Computed values

With DFT-r2SCAN, we obtain for SnNi<sub>5</sub> in C2/m, monoclinic a mean atomic volume of 11.9 Å³/atom.
With DFT-PBEsol, we obtain for Ge<sub>7</sub>Si<sub>9</sub> in P3m1, trigonal (remark: without LO-TO splitting) a top zone-centre optical mode of 483 cm⁻¹.
With DFT-r2SCAN, we obtain for Ag<sub>4</sub>Ca<sub>3</sub>Si<sub>2</sub> in C2/m, monoclinic a mean Bader atomic volume of calcium of 14.3 Å^3, a mean Bader atomic volume of silver of 26.9 Å^3 and a mean Bader atomic volume of silicon of 26.3 Å^3.
With DFT-r2SCAN, we obtain for Au<sub>2</sub>HfCa in P4/mmm, tetragonal a Fermi-level DOS including spin-orbit effects of 0.60 per eV per atom.
Calculations on CuCeFrS<sub>3</sub> in Cmcm, orthorhombic with r2SCAN+rVV10 yield a Cu quadrupolar coupling magnitude of 2.64 MHz and a highest Cu NQR frequency of 1.49 MHz.
With DFT-r2SCAN, we obtain for TaAu<sub>2</sub>CuTeSe<sub>3</sub> in Cm, monoclinic an E<sub>form</sub> of -0.41 eV/atom.
Calculations on NiRh3Ga2 in P-3m1 with DFT-r2SCAN yield a magnetization of 0.27 T and a spin polarization P at the Fermi energy of -54 %.
With DFT-HSE06, we obtain for Ba<sub>7</sub>HfB<sub>6</sub>O<sub>18</sub> in R-3, rhombohedral a clamped-ion dielectric permittivity ε(∞) of 3.00, an index of refraction (n) of 1.73, a birefringence of 0.011, a below-gap reflectance of 0.072 and an electronic polarisability of 46.1 Å³ per formula unit.
Calculations on Ba<sub>6</sub>Sb<sub>2</sub>Te<sub>3</sub> in R-3c, rhombohedral with r2SCAN+rVV10 yield a volumetric mass density of 5.10 g/cm^3, a decomposition energy ΔE<sub>d</sub> (compound minus competing phases) of 185 meV atom⁻¹ and a cohesive energy per atom of 4.00 eV/atom.
Calculations on TiMnSr<sub>2</sub>O<sub>6</sub> in Fm-3m, cubic with r2SCAN+U yield a shear modulus G of 126 GPa, a Young's modulus of 309 GPa, a Poisson's ratio ν of 0.23, a volumetric mass density of 5.44 g/cm^3, a bulk modulus of 189 GPa and an elastic anisotropy (universal index) of 0.01.
With r2SCAN+U, we obtain for MoWCa<sub>2</sub>O<sub>6</sub> in C2/m, monoclinic a formation energy relative to the convex hull of 45 meV atom⁻¹ and a volumetric mass density of 6.17 g/cm^3.
Calculations on beryllium arsenide in P4<sub>2</sub>/nmc, tetragonal with DFT-r2SCAN yield a mean atomic volume of 14.8 Å³/atom.
Calculations on α-sodium monouranate with r2SCAN+SOC yield an undoped electrical conductivity over relaxation time at 900 K of 9.6e-05 ×10¹⁸ per Ω m s.
Calculations on BiMnO<sub>5</sub>P in P-1, triclinic with r2SCAN+U yield an elastic stiffness C24 of 5.4 GPa, an elastic stiffness C25 of 8.2 GPa, an elastic stiffness C26 of 5.1 GPa, an elastic stiffness C34 of 1.1 GPa, an elastic stiffness C35 of -18.7 GPa and an elastic stiffness C36 of 15.5 GPa.
With WC, we obtain for ZnGa<sub>6</sub>La in P4/mmm, tetragonal a mean density of states in a window of roughly ±0.2 eV centred on E<sub>F</sub> of 0.338 states/eV per atom.
Calculations on ScCuCaSeS<sub>2</sub> in Cmcm, orthorhombic with DFT-HSE06 yield a calculated E<sub>g</sub> of 1.69 eV.
With DFT-r2SCAN, we obtain for Ca2Ir2Pt in Immm an elastic stiffness C44 of 30.9 GPa, an elastic stiffness C55 of 17.9 GPa and an elastic stiffness C66 of 56.3 GPa.
With r2SCAN with HSE06 band edges, we obtain for crystalline Al3V on amorphous HfO2 with 4.5 O/nm² between them (remark: a learned potential made the glass; doubtful) an E<sub>F</sub> − E<sub>v</sub> at the interface of 4.417 eV.
With r2SCAN with HSE06 band edges, we obtain for the C<sub>O</sub> defect in alpha-gallium sesquioxide (at the defect's most favorable μ limit) a defect formation energy at the valence band maximum (q = +2) of -0.42 eV, a defect formation energy at the valence band maximum (q = -1) of 7.86 eV and a defect formation energy at the valence band maximum (q = -2) of 11.84 eV.
Calculations on Nb2Ni3 in I4/mmm with PET-OMat-S (machine-learned potential) yield a stiffness matrix element C11 of 184.6 GPa, a stiffness matrix element C12 of 205.4 GPa, a stiffness matrix element C13 of 169.8 GPa, a stiffness matrix element C33 of 250.3 GPa and a stiffness matrix element C44 of 49.34 GPa.
With DFT-r2SCAN, we obtain for InZn<sub>4</sub>Ag in F-43m, cubic a DOS at E<sub>F</sub> of 0.22 per eV per atom.
With r2SCAN+rVV10, we obtain for a film of Bi (0001) on tetragonal zirconia-type ZrO<sub>2</sub> (001) (remark: this method failed a lab check: a work of adhesion's change between two substrates) a reversible work per unit area to separate the interface into two free surfaces of 0.38 J m⁻² and an effective work of adhesion min(W<sub>sep</sub>, 2γ_metal) of 0.38 J m⁻².
With r2SCAN+rVV10 with HSE06 band edges, we obtain for the V<sub>S</sub> defect in Sb<sub>4</sub>Se<sub>3</sub>S<sub>3</sub> in P2<sub>1</sub>/m, monoclinic (Wyckoff position 2e at (0.06, 0.25, 0.88)) (remark: further charges may be stable) a FWHM at 300 K of the luminescence from hole capture by a centre of charge -2 of 0.33 eV.
Calculations on melt-quenched amorphous Ge<sub>0.34</sub>Te<sub>0.42</sub>Se<sub>0.24</sub> with r2SCAN+rVV10 (remark: a learned potential made the glass) yield a specific heat capacity in the harmonic approximation at 100 K of 0.191 kJ/(kg K), a specific heat capacity in the harmonic approximation at 150 K of 0.221 kJ/(kg K), a specific heat capacity in the harmonic approximation at 200 K of 0.235 kJ/(kg K), a specific heat capacity in the harmonic approximation at 250 K of 0.242 kJ/(kg K), a specific heat capacity in the harmonic approximation at 300 K of 0.246 kJ/(kg K) and a specific heat capacity in the harmonic approximation at 400 K of 0.251 kJ/(kg K).
Calculations on Mo<sub>3</sub>CsO<sub>9</sub> in C2/m, monoclinic with r2SCAN+U yield a calculated direct gap E<sub>g</sub>^dir of 0.90 eV.
Calculations on Na2Co(NO3)4 in P21/c with DFT-HSE06 yield a largest magnitude of the magnetisation integrated over one Co-centred atomic sphere of 2.61 Bohr magnetons.
Calculations on SrLi<sub>4</sub>P<sub>2</sub> in R-3m, rhombohedral with r2SCAN+SOC yield a S<sub>a</sub> (undoped, 900 K) of 23 μV/K and a Seebeck coefficient S<sub>c</sub> of the undoped material at 900 K of -652 μV/K.
Calculations on the (110) surface of Y3CuO6 in P-1 (11.5 Å film) with HISS yield a calculated E<sub>g</sub> (direct) of 2.920 eV.
Calculations on platinum monosilicide in I4/mcm, tetragonal with DFT-r2SCAN yield an a-axis resistivity at 300 K of 30 μΩ·cm and a ρ (I ∥ c) at 300 K of 12 μΩ·cm. As measured, PtSi (Pnma) has a resistivity of 30 μΩ cm.
Calculations on Au<sub>2</sub>CuPtBa<sub>6</sub> in R3, rhombohedral with DFT-r2SCAN yield a DOS at E<sub>F</sub> of 0.63 per eV per atom.
Calculations on Ca<sub>7</sub>LiTe<sub>8</sub>F<sub>48</sub> in I4mm, tetragonal with r2SCAN0 yield a volumetric mass density of 2.92 g/cm^3 and a decomposition energy ΔE<sub>d</sub> (compound minus competing phases) of 124 meV atom⁻¹.
Calculations on C7H6AgNO2 in Pna21 with r2SCAN+rVV10 yield a formation energy relative to the convex hull of 203 meV atom⁻¹, a cohesive energy per atom of 5.05 eV/atom and a volumetric mass density of 2.42 g/cm^3.